With r2SCAN, we obtain for Pd₃PtSe₄ (space group P4₂/m) an interband transition threshold of 0.42 eV, an opaque-surface solar absorptance α_sol of 53 %, a luminous transmittance T_lum for a 10 nm thin film of 32 %, a spectral width of the indefinite-permittivity range of 0.00 eV and an avg. Im ε_inter for λ from 800 to 2500 nm of 15.
With r2SCAN, we obtain for AgCoSe₂ (space group P2₁/m) an interband transition threshold of 0.87 eV, an opaque-surface solar absorptance α_sol of 58 %, a luminous transmittance T_lum for a 10 nm thin film of 28 %, a spectral width of the indefinite-permittivity range of 0.00 eV and an avg. Im ε_inter for λ from 800 to 2500 nm of 5.4.
Calculations on Ba₆UO₈ (space group Fm3̄m) with r²SCAN+U yield an interband transition threshold of 0.33 eV, an opaque-surface solar absorptance α_sol of 87 %, a luminous transmittance T_lum for a 10 nm thin film of 93 % and an avg. Im ε_inter for λ from 800 to 2500 nm of 3.7.